DFT results

MgInGaF6 (P312, no. 149), electrons by HSE06 with spin–orbit coupling => S (600 K, doping 1e+18 cm⁻³) -670 μV K⁻¹, S (600 K, doping 1e+19 cm⁻³) -472 μV K⁻¹, S (600 K, doping 1e+20 cm⁻³) -278 μV K⁻¹, S (600 K, doping 1e+21 cm⁻³) -109 μV K⁻¹
ordered Ga0.2Al0.8Sb (Imm2, no. 44), self-trapped electron by r2SCAN+rVV10 (remark: no self-trapped carrier was found) => self-trapping energy EST 0.00 eV
C8H8Cl2O6 (P21/c, no. 14) by HSE => calculated smallest direct gap 3.81 eV, calculated band gap including spin-orbit coupling 3.81 eV
Zr2Rh2Ag (P4/mbm) by r²SCAN => optical absorption per unit volume of a small spherical particle in water between 400 and 700 nm 14 μm²/μm³, optical absorption per unit volume of a small spherical particle in water between 700 and 1350 nm 6.4 μm²/μm³
LaSnF5 (C2/c) by r²SCAN => average electron effective mass 1.70 m0
Zr3O3N2 (Cmcm, no. 63), O interstitial (O_i), defect formation energy minimized over growth conditions by r2SCAN with HSE06 band edges => formation energy (EF = Eg/2) 3.14 eV
HfTaCo (Fmmm, no. 69) by r²SCAN => average QTAIM charge of Hf 1.09 e, average QTAIM charge of Ta 0.40 e, average QTAIM charge of Co -1.48 e
Cu2ZnSnSe4 (I-42m), Cu on Zn's site by r2SCAN with HSE06 band edges => (-/0) level relative to the valence band maximum 0.05 eV, (-/0) level's depth below the conduction band minimum 0.56 eV
Li4Ca2MgSi2N6 (C2/m, no. 12), Cu replacing Mg (Cu_Mg), defect formation energy minimized over growth conditions by r2SCAN with HSE06 band edges => charge-state 0 formation energy (EF at the VB maximum) 1.74 eV, charge-state -1 formation energy (EF at the VB maximum) 4.23 eV
Ba3Te2Se (Immm, no. 71) by r2SCAN with spin–orbit coupling => Seebeck coefficient Sa of the undoped material at 900 K -379 μV K⁻¹, thermoelectric power of the undoped crystal parallel to the b axis at 900 K -367 μV K⁻¹, intrinsic Seebeck coefficient along the c axis at 900 K -408 μV K⁻¹
half-Heusler TiPtGe (F-43m, no. 216), Cr replacing Ti (Cr_Ti), 25% Cr substitution by GGA-PBEsol => total magnetic moment per cell 2 Bohr magnetons, largest single-site spin moment (m_max) 2.501 Bohr magnetons
Sr2Pt3AgIn4 (P-4m2, no. 115) by r²SCAN => DOS at EF with SOC 0.49 per eV per atom
HfNH (F-43m, no. 216) by HSE => mean atomic volume 10 Å³ per atom
KMnAmWO6 (P21, no. 4) by r2SCAN+U => average QTAIM charge of K 0.84 e, average QTAIM charge of Mn 1.58 e, average QTAIM charge of Am 2.13 e, average QTAIM charge of W 3.15 e, average QTAIM charge of O -1.28 e
HfTi4Bi4 (I4/m, no. 87) by r²SCAN => C16 2.3 GPa
BaIn2As2 (P21/m) by r2SCAN+rVV10 => bulk modulus B0 42 GPa
HfRh4Zn2Al (P4/mmm, no. 123) by r²SCAN => intraband plasma frequency Ωp 4.0 eV, Fermi velocity vF (rms) 0.61 ×10⁶ m/s, electron–phonon coupling-weighted log-average phonon energy ħω_log 17 meV, λ-weighted rms phonon frequency √⟨ω²⟩ 20 meV, λ⟨ω²⟩ 45 meV², energy below which phonons contribute 50% of the EPC constant λ 18 meV
La2CoNi (R3m, no. 160) by r2SCAN+rVV10 => plasma frequency 2.23 eV, Fermi-surface rms average of vF 2.30 ×10⁵ m/s, figure of merit ρ0λ 24.7 ×10⁻¹⁶ Ω m², lowest plasma frequency ωp 1.84 eV, largest principal plasma frequency 2.40 eV, ρλ product along the best axis 21.7 ×10⁻¹⁶ Ω m²
Cs2Cu2NiF6 (C2/m) by r2SCAN+U => dNN(Cu–F) 1.92 angstrom, dNN(Ni–F) 2.02 angstrom, dNN(Cs–F) 2.99 angstrom
Fe2Pt5Ni2Si (P4/mmm) by PET-OMat-S (machine-learned potential) => stiffness matrix element C44 52.30 GPa, Poisson's ratio (Voigt–Reuss–Hill average) 0.366, vL (polycrystal) 4.269 km/s, S-wave velocity of the polycrystalline material 1.962 km/s, Debye temperature from elastic constants 274.6 K
C15H15N5O2 (P-1, no. 2) by HSE => calculated smallest direct gap 2.07 eV, calculated band gap including spin-orbit coupling 2.07 eV
Hf2FePd9 (P4/mmm, no. 123) by r²SCAN => maximum sphere-projected spin moment 3.66 Bohr magnetons
cristobalite-type phosphorus oxynitride (I212121, no. 24), holes by r2SCAN with spin–orbit coupling => S (900 K, doping 1e+18 cm⁻³) 751 μV K⁻¹, S (900 K, doping 1e+19 cm⁻³) 553 μV K⁻¹, S (900 K, doping 1e+20 cm⁻³) 356 μV K⁻¹, S (900 K, doping 1e+21 cm⁻³) 176 μV K⁻¹
CrPSe2S2 (C2/m, no. 12) by r2SCAN+rVV10 shifted to the HSE06 gap => long-wavelength refractive index 2.72, high-frequency dielectric constant ε∞ 7.39, index of refraction n for 589 nm light 3.05, Δn(λ → ∞) 0.420, birefringence Δn at 589 nm 0.620, direct absorption onset at α = 1 μm⁻¹ 2.47 eV